Calculated properties

## Li₃CoF₅ in P2₁
r2SCAN+U results
volume: 9.3 Å³/atom